hexagonal Ti5Sn4 (P63/mcm)
functional: r2SCAN
E_above_hull: 18 meV atom⁻¹
cohesive energy: 4.43 eV per atom
electronic density of states at the Fermi level N(E_F): 0.47 per eV per atom
unenhanced Sommerfeld coefficient γ: 10.08 mJ/(mol K²)
theoretical density: 6.92 g/cm^3
energy of formation including the spin-orbit interaction: -0.379 eV per atom